Simulation summary

HSE06 gives Li₃SbSe₃ (space group R3c, rhombohedral) a calculated smallest direct gap of 2.91 eV, a calculated band gap in the presence of spin-orbit coupling of 2.72 eV and a calculated min. direct gap (incl. SOC) of 2.88 eV.
HSE06 predicts that ordered Ba₀.₅Sr₁.₅Pb (space group Pmc2₁, orthorhombic) has a calculated smallest direct gap of 0.39 eV, a calculated band gap in the presence of spin-orbit coupling of 0.18 eV and a calculated min. direct gap (incl. SOC) of 0.18 eV.
HSE06 predicts that lithium thallium chromium bromide (Li₃Tl₃CrBr₈) (space group C2/m, monoclinic) has a calculated smallest direct gap of 2.25 eV and a calculated band gap in the presence of spin-orbit coupling of 2.23 eV.
HSE06 predicts that In₂SiSe₃ (space group P1̄, triclinic) has a calculated smallest direct gap of 0.95 eV and a calculated band gap in the presence of spin-orbit coupling of 0.87 eV.
r2SCAN+rVV10 predicts that C₈H₉CoNO₆ (space group P1̄, triclinic) has a calculated smallest direct gap of 1.82 eV.
HSE06 gives GdBiCu₂O₂S₂ (space group P4mm, tetragonal) a calculated smallest direct gap of 1.74 eV and a calculated band gap in the presence of spin-orbit coupling of 1.48 eV.
HSE06 gives Li₂GdSiO₃N (space group Cm, monoclinic) a calculated smallest direct gap of 5.46 eV.
HSE06 gives magnesium tin oxide (Mg₂SnO₄) (space group Pbam, orthorhombic) a calculated smallest direct gap of 4.75 eV, a calculated band gap in the presence of spin-orbit coupling of 4.70 eV and a calculated min. direct gap (incl. SOC) of 4.75 eV.
r2SCAN gives GaMo4Se4S4 (space group F-43m) a calculated smallest direct gap of 0.36 eV.
HSE06 gives NaGeSi₂As₃ (space group P6₃, hexagonal) a calculated smallest direct gap of 0.77 eV and a calculated band gap in the presence of spin-orbit coupling of 0.49 eV.
r2SCAN+U predicts that CaFePuO6 (space group P-31c) has a calculated smallest direct gap of 1.69 eV and a calculated band gap in the presence of spin-orbit coupling of 1.35 eV.
HSE06 predicts that CaYAuTe3 (space group Cmcm) has a calculated smallest direct gap of 1.31 eV, a calculated band gap in the presence of spin-orbit coupling of 0.96 eV and a calculated min. direct gap (incl. SOC) of 1.10 eV.
HSE06 gives C₁₇H₁₄N₂O₂ (space group P1̄, triclinic) a calculated smallest direct gap of 3.49 eV and a calculated band gap in the presence of spin-orbit coupling of 3.46 eV.
HSE06 predicts that Magnéli phase V₅O₉ has a calculated smallest direct gap of 1.58 eV, a theoretical density of 4.67 g/cc and an E_compound − E_competing phases of 15 meV/atom. In experiments on it, the band gap is 0.2 eV.
HSE06 gives bismuth chromium protactinium oxide (Bi₂CrPaO₆) (space group P1, triclinic) a calculated smallest direct gap of 2.11 eV and a calculated band gap in the presence of spin-orbit coupling of 1.77 eV.
r2SCAN+rVV10 predicts that cesium bismuth mercury bromide (CsBiHgBr₆) (space group P312, trigonal) has a calculated smallest direct gap of 2.91 eV and a calculated band gap in the presence of spin-orbit coupling of 2.72 eV.